Task: estimate the r2SCAN result for TaW (Pm-3m).
Answer: n(Ta 5d) per atom summed over filled states 4.0, tantalum 5d band centre (filled states only, Fermi level at zero) -2.11 eV, n(W 5d) per atom summed over filled states 5.0 and tungsten 5d band centre (filled states only, Fermi level at zero) -2.00 eV

Task: estimate the r2SCAN result for Mg3Ag4Sn2 (C2/m).
Answer: n(Ag 4d) per atom summed over filled states 9.8, silver 4d band centre (filled states only, Fermi level at zero) -5.39 eV, n(Sn 5s) per atom summed over filled states 1.7, tin 5s band centre (filled states only, Fermi level at zero) -7.66 eV, n(Sn 5p) per atom summed over filled states 3.7 and tin 5p band centre (filled states only, Fermi level at zero) -2.98 eV

Q: What does r2SCAN+rVV10 give for C7H8IN (P212121)?
A: The n(I 5p) per atom summed over filled states is 4.9 and the normalized first moment of the occupied I 5p projected density of states about the VBM is -2.26 eV.

Task: estimate the r2SCAN result for ordered CaGa0.2Al0.8Si (P-6m2).
Answer: n(Ga 4s) per atom summed over filled states 1.1, gallium 4s band centre (filled states only, Fermi level at zero) -7.90 eV, n(Ga 4p) per atom summed over filled states 2.7, gallium 4p band centre (filled states only, Fermi level at zero) -3.67 eV, n(Al 3p) per atom summed over filled states 2.5 and aluminum 3p band centre (filled states only, Fermi level at zero) -3.53 eV

Task: estimate the r2SCAN+rVV10 result for C6H8ClCuN2 (C2/c).
Answer: n(C 2p) per atom summed over filled states 2.6, normalized first moment of the occupied C 2p projected density of states about the VBM -6.10 eV, n(Cl 3p) per atom summed over filled states 5.7 and normalized first moment of the occupied Cl 3p projected density of states about the VBM -2.91 eV

Q: What does r2SCAN give for ScRu2RhC (P4/mmm)?
A: The n(Sc 3d) per atom summed over filled states is 1.7, the scandium 3d band centre (filled states only, Fermi level at zero) is -2.40 eV, the n(Ru 4d) per atom summed over filled states is 7.1, the ruthenium 4d band centre (filled states only, Fermi level at zero) is -2.55 eV, the n(Rh 4d) per atom summed over filled states is 8.0 and the rhodium 4d band centre (filled states only, Fermi level at zero) is -3.22 eV.

Task: estimate the r2SCAN result for ordered ScGa1.5Al0.5 (Fmmm).
Answer: n(Al 3p) per atom summed over filled states 2.2 and aluminum 3p band centre (filled states only, Fermi level at zero) -3.64 eV

Task: estimate the r2SCAN result for K4AmNb5O15 (C2/m).
Answer: n(K 3p) per atom summed over filled states 5.9, potassium 3p band centre (filled states only, Fermi level at zero) -13.87 eV, n(Am 6d) per atom summed over filled states 0.8, americium 6d band centre (filled states only, Fermi level at zero) -5.40 eV, n(Am 5f) per atom summed over filled states 6.7 and americium 5f band centre (filled states only, Fermi level at zero) -0.28 eV

Task: estimate the r2SCAN result for Sr2ZrPt4Sn3 (P-4m2).
Answer: n(Sn 5p) per atom summed over filled states 3.0 and tin 5p band centre (filled states only, Fermi level at zero) -3.27 eV

Q: What does r2SCAN give for Ca2NiCu3Sb4 (P-4m2)?
A: The n(Ni 3d) per atom summed over filled states is 9.0, the nickel 3d band centre (filled states only, Fermi level at zero) is -1.49 eV, the n(Cu 3d) per atom summed over filled states is 9.8, the copper 3d band centre (filled states only, Fermi level at zero) is -3.51 eV, the n(Sb 5s) per atom summed over filled states is 1.7 and the antimony 5s band centre (filled states only, Fermi level at zero) is -9.84 eV.

Task: estimate the r2SCAN+rVV10 result for GdTlPo2 (R-3m).
Answer: n(Gd 5d) per atom summed over filled states 1.8, normalized first moment of the occupied Gd 5d projected density of states about the VBM -2.79 eV, n(Gd 4f) per atom summed over filled states 7.1, normalized first moment of the occupied Gd 4f projected density of states about the VBM -6.14 eV, n(Tl 6s) per atom summed over filled states 1.9 and normalized first moment of the occupied Tl 6s projected density of states about the VBM -5.59 eV

Q: What does r2SCAN give for Ti2AlN MAX phase?
A: The n(Ti 3d) per atom summed over filled states is 2.7, the titanium 3d band centre (filled states only, Fermi level at zero) is -2.47 eV, the n(Al 3p) per atom summed over filled states is 2.4, the aluminum 3p band centre (filled states only, Fermi level at zero) is -2.96 eV, the n(N 2p) per atom summed over filled states is 4.1 and the nitrogen 2p band centre (filled states only, Fermi level at zero) is -5.52 eV.

Task: estimate the r2SCAN result for Nb4N5 (I4/m).
Answer: n(Nb 4d) per atom summed over filled states 3.2, niobium 4d band centre (filled states only, Fermi level at zero) -4.66 eV, n(N 2p) per atom summed over filled states 4.1 and nitrogen 2p band centre (filled states only, Fermi level at zero) -5.20 eV

Q: What does r2SCAN give for Pd2SbTe (P-6m2)?
A: The n(Te 5s) per atom summed over filled states is 1.8, the tellurium 5s band centre (filled states only, Fermi level at zero) is -11.93 eV, the n(Te 5p) per atom summed over filled states is 4.2 and the tellurium 5p band centre (filled states only, Fermi level at zero) is -3.82 eV.

Q: What does r2SCAN give for NaLa(SeO4)2 (P-1)?
A: The n(O 2p) per atom summed over filled states is 4.8 and the normalized first moment of the occupied O 2p projected density of states about the VBM is -2.06 eV.

Task: estimate the r2SCAN+U result for Fr2LiCeCl6 (Fm-3m).
Answer: n(Ce 5d) per atom summed over filled states 1.6, n(Ce 4f) per atom summed over filled states 1.2, normalized first moment of the occupied Ce 4f projected density of states about the VBM -0.25 eV, n(Cl 3p) per atom summed over filled states 5.6 and normalized first moment of the occupied Cl 3p projected density of states about the VBM -2.95 eV

Q: What does r2SCAN give for Heusler Rh2CuSn (Fm-3m)?
A: The n(Sn 5p) per atom summed over filled states is 2.6 and the tin 5p band centre (filled states only, Fermi level at zero) is -4.23 eV.

Q: What does r2SCAN+rVV10 give for Hf4BTe5 (C2/m)?
A: The n(Hf 5d) per atom summed over filled states is 2.9, the hafnium 5d band centre (filled states only, Fermi level at zero) is -2.69 eV, the n(B 2p) per atom summed over filled states is 2.8, the boron 2p band centre (filled states only, Fermi level at zero) is -2.26 eV, the n(Te 5s) per atom summed over filled states is 1.8 and the tellurium 5s band centre (filled states only, Fermi level at zero) is -11.20 eV.

Q: What does r2SCAN give for CdPa2O6 (Immm)?
A: The n(Cd 4d) per atom summed over filled states is 10, the normalized first moment of the occupied Cd 4d projected density of states about the VBM is -6.29 eV, the n(Pa 6d) per atom summed over filled states is 1.5, the normalized first moment of the occupied Pa 6d projected density of states about the VBM is -3.44 eV, the n(Pa 5f) per atom summed over filled states is 1.5 and the normalized first moment of the occupied Pa 5f projected density of states about the VBM is -1.83 eV.

Task: estimate the r2SCAN result for Y2AgGe (P21/m).
Answer: n(Y 4d) per atom summed over filled states 2.0, yttrium 4d band centre (filled states only, Fermi level at zero) -2.03 eV, n(Ag 4d) per atom summed over filled states 9.7, silver 4d band centre (filled states only, Fermi level at zero) -5.52 eV, n(Ge 4s) per atom summed over filled states 1.4 and germanium 4s band centre (filled states only, Fermi level at zero) -8.66 eV

Task: estimate the r2SCAN result for CaLa5Mg4 (P4/mmm).
Answer: n(La 5d) per atom summed over filled states 2.7, lanthanum 5d band centre (filled states only, Fermi level at zero) -1.01 eV, n(La 4f) per atom summed over filled states 0.1 and lanthanum 4f band centre (filled states only, Fermi level at zero) -0.59 eV

Task: estimate the r2SCAN result for V14MoRh (P4/mmm).
Answer: n(V 3d) per atom summed over filled states 4.0, vanadium 3d band centre (filled states only, Fermi level at zero) -1.39 eV, n(Mo 4d) per atom summed over filled states 5.5, molybdenum 4d band centre (filled states only, Fermi level at zero) -2.29 eV, n(Rh 4d) per atom summed over filled states 8.2 and rhodium 4d band centre (filled states only, Fermi level at zero) -3.63 eV

Q: What does r2SCAN give for SrLaPt8B2 (P6/mmm)?
A: The n(La 5d) per atom summed over filled states is 2.0, the lanthanum 5d band centre (filled states only, Fermi level at zero) is -4.04 eV, the n(La 4f) per atom summed over filled states is 0.2, the lanthanum 4f band centre (filled states only, Fermi level at zero) is -3.03 eV, the n(Pt 5d) per atom summed over filled states is 9.0 and the platinum 5d band centre (filled states only, Fermi level at zero) is -3.41 eV.

Task: estimate the r2SCAN+rVV10 result for CsAgLaBr5 (C2/c).
Answer: n(Cs 5p) per atom summed over filled states 6.0, normalized first moment of the occupied Cs 5p projected density of states about the VBM -6.94 eV, n(Ag 4d) per atom summed over filled states 9.9, normalized first moment of the occupied Ag 4d projected density of states about the VBM -1.79 eV, n(La 5d) per atom summed over filled states 1.6 and n(La 4f) per atom summed over filled states 0.2